{"compound": "rhombohedral Li2TaNbO6", "space_group": "No. 146", "system": "tantalum-on-niobium antisite defect", "method": "DD-RSH-CAM", "remark": "further charges may be stable", "(0/4+) CTL above the VBM [eV]": 1.72, "(0/4+) CTL below the CBM [eV]": 4.59}
{"compound": "chalcopyrite MgSnP2", "system": "lithium-for-magnesium substitution", "method": "r2SCAN with HSE06 band edges", "(-/0) CTL above the VBM [eV]": 0.09, "(-/0) CTL below the CBM [eV]": 2.00}
{"compound": "monoclinic Lu6Ge4O17", "space_group": "No. 13", "system": "germanium-on-lutetium antisite defect, 4g (0.33, 0.41, 0.69)", "method": "r2SCAN with HSE06 band edges", "remark": "further charges may be stable", "(-/+) CTL above the VBM [eV]": 3.54, "(-/+) CTL below the CBM [eV]": 1.84}
{"compound": "β-Ga2Se3", "space_group": "Cc", "system": "Ga on Se's site, site 4a at 0.13 0.41 0.36", "method": "r2SCAN with HSE06 band edges", "remark": "further charges may be stable", "(+/3+) CTL above the VBM [eV]": 0.15, "(+/3+) CTL below the CBM [eV]": 1.96, "(0/+) CTL above the VBM [eV]": 1.26, "(0/+) CTL below the CBM [eV]": 0.85, "(-/0) CTL above the VBM [eV]": 1.47, "(-/0) CTL below the CBM [eV]": 0.64}
{"compound": "sperrylite (platinum diarsenide)", "system": "arsenic vacancy", "method": "HSE06 hybrid DFT", "(-/0) CTL above the VBM [eV]": 0.48, "(-/0) CTL below the CBM [eV]": 0.13}
{"compound": "tetragonal indium monoxide (InO)", "space_group": "No. 139", "system": "fluorine-for-oxygen substitution", "method": "r2SCAN with HSE06 band edges", "(0/+) CTL above the VBM [eV]": 1.61, "(0/+) CTL below the CBM [eV]": 0.02}
{"compound": "orthorhombic Cu2ZnGeSe2S2", "space_group": "No. 31", "system": "fluorine-for-sulfur substitution, Wyckoff position 2a (0, 0.34, 0.11)", "method": "HSE06 hybrid DFT", "(-/+) CTL above the VBM [eV]": 0.78, "(-/+) CTL below the CBM [eV]": 0.67}
{"compound": "tetragonal Cu2InBSe4", "space_group": "No. 82", "system": "selenium-on-indium antisite defect", "method": "r2SCAN with HSE06 band edges", "(0/+) CTL above the VBM [eV]": 0.47, "(0/+) CTL below the CBM [eV]": 1.24, "(-/0) CTL above the VBM [eV]": 0.92, "(-/0) CTL below the CBM [eV]": 0.80, "(2-/-) CTL above the VBM [eV]": 1.35, "(2-/-) CTL below the CBM [eV]": 0.37}
{"compound": "Na2Ga2GeO6", "space_group": "C2/m", "system": "Al on Ge's site", "method": "r2SCAN with HSE06 band edges", "remark": "further charges may be stable", "(-/0) CTL above the VBM [eV]": 1.65, "(-/0) CTL below the CBM [eV]": 3.50}
{"compound": "reidite (ZrSiO4)", "space_group": "I41/a", "system": "N on O's site", "method": "HSE06 hybrid DFT", "(2+/3+) CTL above the VBM [eV]": 0.95, "(2+/3+) CTL below the CBM [eV]": 5.03, "(+/2+) CTL above the VBM [eV]": 1.20, "(+/2+) CTL below the CBM [eV]": 4.78, "(0/+) CTL above the VBM [eV]": 1.53, "(0/+) CTL below the CBM [eV]": 4.45}
{"compound": "rhombohedral K4Er3ScO8", "space_group": "No. 166", "system": "hydrogen interstitial", "method": "r2SCAN with HSE06 band edges", "remark": "4f levels left out", "(-/+) CTL above the VBM [eV]": 3.62, "(-/+) CTL below the CBM [eV]": 1.88}
{"compound": "alpha-Al2O3", "space_group": "R-3c", "system": "Ca on Al's site next to Zr on Al's site", "method": "PBE0", "(+/2+) CTL above the VBM [eV]": 0.70, "(0/+) CTL above the VBM [eV]": 1.06, "(-/0) CTL above the VBM [eV]": 6.96, "(2-/-) CTL above the VBM [eV]": 8.17}